PBEsol gives Sr2Hf3O8 [C2/m] a cell volume of 388.3 Å³ and a number of formula units Z of 2. PBEsol predicts that WRb2Cl3I3 [R3m, #160] has a cell volume (hexagonal axes, 27 atoms) of 919.7 Å³ and a volume per atom of 34.06 Å³. PET-OMat-S (machine-learned potential) gives ScYNa2Se4 [P2/m, #10] a cell volume (8 atoms) of 198.2 Å³. HSE06 gives chalcopyrite copper aluminum diselenide a cell volume (Z = 4) of 349.8 Å³ and a volume per atom of 21.86 Å³. HSE06 gives Ga2CoRh3 [P-3m1, #164] a cell volume of 80.18 Å³, a number of formula units Z of 1 and a volume per atom of 13.36 Å³. r2SCAN predicts that Sn2CdNi5Li2 [R3m, #160] has a cell volume (hexagonal axes) of 406.2 Å³, a number of formula units Z of 3 and a volume per atom of 13.54 Å³. LDA gives Zn2CaSb2 [P-3m1, #164] a cell volume of 119.7 Å³, a number of atoms in the cell of 5 and a volume per atom of 23.95 Å³. LDA gives ZrSnSe4 [P2/m] a cell volume (Z = 1) of 146.2 Å³.